We ran r²SCAN with spin–orbit coupling on n-type carriers in Ag₂CdSnSe₃S [Cm, #8] (remark: The undoped crystal's own electrons and holes change the coefficient by 10 μV/K or more up to 10¹⁸ per cm³ at 600 K and up to 10¹⁹ at 900 K, and the second set's often at heavier doping and lower temperature too. Those values hang on the gap, and on giving electrons and holes the same relaxation time. r2SCAN usually makes a gap too narrow. HSE06 gives these bands a gap of 0.81 eV) and found that its thermoelectric power at 300 K and a carrier density of 1e+18 cm⁻³ is -170 μV/K and its thermoelectric power at 300 K and a carrier density of 1e+19 cm⁻³ is -60 μV/K.
We ran r2SCAN meta-GGA on PdPt₂Cu₃Ag₁₂Au₁₈ [P-3m1, #164] and found that its B0 is 142 GPa.
We ran r2SCAN meta-GGA on Ti₄AuSiC₂ [P-6m2, #187] and found that its wavelength of the reflectance dip is 400 nm and its reflectivity at the dip is 43 %.
We ran HSE06 hybrid DFT on strontium dioxide [I4/mmm, #139] and found that its computed direct gap Eg^dir is 4.67 eV.